First-principles data

At the r²SCAN level, PtRhW2 [P4/mmm, No. 123] shows an interband ε2 (0.5 eV) of 28, an interband ε2 (0.75 eV) of 31, an interband ε2 (1 eV) of 32, an interband ε2 (1.25 eV) of 35, an interband ε2 (1.5 eV) of 38 and an interband ε2 (2 eV) of 36.
At the r²SCAN level, Sc2Co3Pd [P63/mmc] shows an interband ε2 (3 eV) of 15 and an interband ε2 (5 eV) of 8.7.
According to r²SCAN, YPdGa2 [Cmcm] has an interband ε2 (3 eV) of 10 and an interband ε2 (5 eV) of 9.5.
At the r²SCAN level, Cu2LaNSn [Cmcm, No. 63] shows an interband ε2 (0.5 eV) of 27, an interband ε2 (0.75 eV) of 23, an interband ε2 (1 eV) of 20, an interband ε2 (1.25 eV) of 14, an interband ε2 (1.5 eV) of 11 and an interband ε2 (2 eV) of 14.